DFT results

According to HSEsol, CsCl-type cobalt aluminide (strained +1.5% in shear between [001] and [110]) (remark: without LO-TO splitting) has a highest zone-center phonon of 362 cm⁻¹.

According to PET-OMat-S (machine-learned potential), PbS$_3$SeSn$_2$Zn (Cm) (remark: doubtful: it relaxed to a cell whose proportions differ from the given one's by over 8%; without LO-TO splitting) has a highest zone-center phonon of 292 cm⁻¹.

At the r2SCAN level, double perovskite barium holmium niobate (remark: has imaginary modes; without LO-TO splitting) shows a highest zone-center phonon of 812 cm⁻¹.

At the PET-OMat-S (machine-learned potential) level, Cd$_3$Pb$_3$S$_2$Te$_4$ (P4mm) (remark: without LO-TO splitting) shows a highest zone-center phonon of 252 cm⁻¹.

According to PET-MAD-S 1.6 (machine-learned potential), Cu$_2$Ga$_2$YZr (P-6m2) (remark: without LO-TO splitting) has a highest zone-center phonon of 227 cm⁻¹.

At the MACE-MPA-0 (machine-learned potential) level, Co$_3$Cu$_5$ (P4/mmm) (remark: without LO-TO splitting) shows a highest zone-center phonon of 234 cm⁻¹.

At the MACE-MPA-0 (machine-learned potential) level, NbO$_6$Pb$_2$Y (C2/m) (remark: without LO-TO splitting) shows a highest zone-center phonon of 723 cm⁻¹.

According to HSE06, L12 Ni$_3$Sn (Pm-3m) (biaxial ε$_∥$ = +3%, (001) plane) (remark: without LO-TO splitting) has a highest zone-center phonon of 250 cm⁻¹.

According to r2SCAN, lithium tantalate (LiTaO$_3$) (Pnma) (remark: has imaginary modes; without LO-TO splitting) has a highest zone-center phonon of 830 cm⁻¹.

At the LDA level, HfAl3 (Pm-3m) (at 12 GPa) (remark: without LO-TO splitting) shows a highest zone-center phonon of 375 cm⁻¹.

At the r2SCAN+U level, La$_4$Mn$_5$O$_{22}$Si$_4$ (C2/m) (remark: without LO-TO splitting) shows a highest zone-center phonon of 1090 cm⁻¹.

At the rVV10 level, Bi$_2$S$_2$Te (C2/m) (-0.75% [100] uniaxial strain) (remark: doubtful: it relaxed to a cell whose proportions differ from the given one's by over 8%; without LO-TO splitting) shows a highest zone-center phonon of 227 cm⁻¹.